First-principles data

actinium aluminum indium telluride (Ac2AlInTe4) (Pm); DFT-PBEsol (remark: doubtful); static permittivity 30